First-principles data

According to HSE06 + spin-orbit coupling, holes in PdSnS3 (space group No. 12) has a maximum PF/τ at 300 K of 4.6 ×10¹⁰ W/(m K² s), a maximum PF/τ at 600 K of 9.6 ×10¹⁰ W/(m K² s) and a maximum PF/τ at 900 K of 15 ×10¹⁰ W/(m K² s).